DFT results

According to r2SCAN+rVV10, cubic Ta(100) covered by monoclinic ZrO2(11-1) (remark: this method missed its lab check) has an electronic permittivity of the film along the normal of 4.83.

According to r2SCAN+rVV10, cubic Rh(110) covered by rhombohedral LiTaO3(11-20) (remark: this method missed its lab check) has an electronic permittivity of the film along the normal of 4.68.

At the r2SCAN+rVV10 level, hexagonal MoN(10-10) covered by cubic CaF2(110) (remark: this method missed its lab check) shows an electronic permittivity of the film along the normal of 2.21.

According to r2SCAN+rVV10, cubic Cu(100) covered by HfO2(010) [Pbca] (remark: this method missed its lab check) has an electronic permittivity of the film along the normal of 4.88.